Computed values

Crystal; Space group; System; Theory; Remark; Result; lab value
La2FeCoSi2; P-4m2, #115; -; r2SCAN meta-GGA; -; "reflectance trough wavelength 540 nm; reflectivity at the dip 38 %"; -
SmNiGa4; Cmcm, #63; -; r2SCAN meta-GGA; -; atomic volume 17.2 Å³ per atom; -
C14H15N3O3; P-1, #2; -; r²SCAN+rVV10; -; atomic volume 8.7 Å³ per atom; -
LuTeI; P3m1, #156; -; r²SCAN+rVV10; -; "me* in the ab plane 0.42 mₑ; electron effective mass along c 5.7 mₑ"; -
Mg2HfS4; P4122, #91; -; r2SCAN meta-GGA; -; "m*_DOS (electrons) 0.70 mₑ; NC (300 K) 1.5e+19 cm⁻³; energy offset of the second conduction band from the first 0.46 eV; mh 1.5 mₑ; hole DOS effective mass 3.5 mₑ; effective density of states for holes at room temperature 1.6e+20 cm⁻³"; -
Y4CuTeSe2; P2/m, #10; -; r²SCAN+rVV10; -; "single-crystal elastic constant C44 54.0 GPa; single-crystal elastic constant C55 53.8 GPa; single-crystal elastic constant C66 34.3 GPa; single-crystal elastic constant C15 -18.8 GPa; single-crystal elastic constant C25 25.1 GPa; single-crystal elastic constant C35 -2.6 GPa"; -
C20H20MnN6O10; P-1, #2; -; r²SCAN+rVV10 shifted to the HSE06 gap; -; "calculated absorption onset relative to the band gap 0.01 eV; ideal solar cell efficiency for a 0.5 μm thick absorber with direct absorption only 15.2 %"; -
Sr2MnS3; Pnma, #62; at 600 K; r2SCAN meta-GGA; -; "a-axis lattice thermal conductivity of a single 100 nm grain 0.94 W/(m K); phonon thermal conductivity in the b direction inside one 100 nm grain 1.3 W/(m K); κL along c in a single 100 nm grain 0.70 W/(m K)"; -
Ti5Cu3Al2; P3m1, #156; neutral aluminum-on-copper antisite (site 2 of 3), 40-atom cell, from the pure elements; MACE-MPA-0 (machine-learned potential); -; energy of formation -0.82 eV; -
RbAg2MnBr6; P1, #1; -; r²SCAN+U+rVV10; -; "Vzz at the Rb nucleus 1.90 ×10²¹ V/m²; electric field gradient asymmetry η at the rubidium nucleus 0.82; magnitude of the Rb quadrupole coupling constant 6.13 MHz; maximum rubidium nuclear quadrupole resonance (NQR) frequency 3.40 MHz; Vzz at the Mn nucleus 3.26 ×10²¹ V/m²; electric field gradient asymmetry η at the manganese nucleus 0.24"; -
La3LuBiSb3; Amm2, #38; -; HSEsol; -; average DOS within approximately ±0.2 eV of the Fermi level 0.080 states/eV per atom; -
uzonite (As4S5); -; -; r²SCAN+rVV10; -; "Pugh's ductility index (B/G) 1.68; compressional wave velocity 2.76 km s⁻¹; transverse sound velocity 1.59 km s⁻¹; average speed of sound 1.77 km s⁻¹; θD 179 K; minimal lattice thermal conductivity (k_min) 0.38 W/(m K)"; -
YSAG (Y3Sc2Al3O12); -; neutral scandium-on-yttrium antisite, 80-atom cell; DFT (PBEsol); -; "calculated widest band gap in the vicinity of the Fermi level 4.149 eV; calculated highest occupied to lowest unoccupied eigenvalue gap 4.149 eV"; undoped Y3Sc2Al3O12 (garnet, Ia-3d): band gap 6.0 eV (298 K)
CaYCuTe3; P21/m, #11; at 300 K; r²SCAN+rVV10; -; "force from third-order IFCs as % of that from second-order IFCs at classical thermal displacements 22; percent of heat-carrying phonon scattering due to four-phonon processes 16; 100 × κC/(κP + κC) 12"; -
TmBi2O4Br; P4/mmm; electrons; r²SCAN with spin–orbit coupling; -; "thermopower at 600 K for a doping level of 1e+18 cm⁻³ -430 μV/K; thermopower at 600 K for a doping level of 1e+19 cm⁻³ -238 μV/K; thermopower at 600 K for a doping level of 1e+20 cm⁻³ -85 μV/K"; -
CsRb5Br6; C2/m; -; HSE06 hybrid DFT; -; calculated band gap Eg 5.52 eV; -
monolayer GaS stacked on monolayer Sb2Te2Se; -; -; r²SCAN+rVV10 with HSE06 band edges; -; electron barrier from the bottom layer into the top layer 0.922 eV; -
Ta3W5; I-4m2; -; r2SCAN meta-GGA; -; bulk resistivity at room temperature 4.7 μΩ-cm; -
Ga5AlSb3As3; P3m1; -; revPBE0; doubtful; calculated band gap Eg 0.93 eV; -
UH2I3; C2/m, #12; -; r²SCAN+rVV10; -; "energy above the convex hull 86 meV atom⁻¹; atomization energy per atom 3.26 eV/atom; mass density 4.81 g/cc; formation enthalpy with spin-orbit coupling -0.717 eV/atom"; -
K3Ce2PrS6; C2/m, #12; -; r²SCAN+rVV10; -; "m*_DOS (electrons) 1.3 mₑ; NC (300 K) 3.6e+19 cm⁻³; separation between the lowest conduction band and the next one of the same spin 0.09 eV; energy separation to the opposite-spin conduction band minimum 0.10 eV; hole DOS effective mass 14 mₑ; effective density of states for holes at room temperature 1.3e+21 cm⁻³"; -
Sc2NiOs3; R-3m, #166; -; r2SCAN meta-GGA; -; "plasma frequency ωp 3.94 eV; vF,rms 4.37 ×10⁵ m/s; electrical resistivity times electron MFP 14.5 ×10⁻¹⁶ Ω m²; lowest plasma frequency ωp 2.12 eV; ħω_p (max) 4.59 eV; electrical resistivity times electron mean free path (ρ·λ) for transport along the best axis 11.0 ×10⁻¹⁶ Ω m²"; -
Na2Mg2P3O9N; P213; -; r2SCAN meta-GGA; -; "shear modulus μ 38.5 GPa; modulus of elasticity in tension 98.5 GPa; ν 0.28; mass density 2.91 g/cc; modulus of hydrostatic compression 74.2 GPa; universal elastic anisotropy (AU) 1.2"; -
TaNb3Mo4; Pmmm, #47; -; PET-OMat-S (machine-learned potential); -; "GH 56.47 GPa; VRH Young's modulus 155.7 GPa; Voigt-Reuss-Hill Poisson ratio ν_VRH 0.379; polycrystalline longitudinal sound velocity 5.287 km s⁻¹; aggregate shear-wave velocity VS 2.335 km s⁻¹; Debye temperature ΘD from the average sound velocity 305.8 K"; -
GaP3O9; P21/c; at 600 K; r2SCAN meta-GGA; -; volumetric heat capacity at constant volume 2.39 MJ/(m³ K); -
SrRhZnSi2; I-4m2, #119; -; r2SCAN meta-GGA; -; atomic volume 18.1 Å³ per atom; -
Cs2InBr5; P4/mmm; on the lattice of Cs2InCl5; HSE06 hybrid DFT; doubtful; mh* (harmonic average over directions) 1.035 mₑ; -
Ca4In3Ga; P4/mmm; -; r2SCAN meta-GGA; -; bulk modulus K 39 GPa; -
Zr6CuO; P-1; -; r2SCAN meta-GGA; -; "average partial charge on zirconium by Bader partitioning 0.51 e; average partial charge on copper by Bader partitioning -1.57 e; average partial charge on oxygen by Bader partitioning -1.49 e"; -
amorphous Ge30S50Te20; -; -; r²SCAN+rVV10; a learned potential made the glass; "harmonic heat capacity at 500 K 0.379 J/(g K); harmonic heat capacity at 600 K 0.383 J/(g K)"; -
HfPSe; P4/nmm; -; r²SCAN+rVV10; -; "small-sphere absorption in water over the 400–700 nm range 11 μm²/μm³; small-sphere absorption in water over the 700–1350 nm range 8.6 μm²/μm³"; -
RuAs4; C2221, #20; -; r²SCAN+D3(BJ); -; conduction-band effective mass 0.40 mₑ; -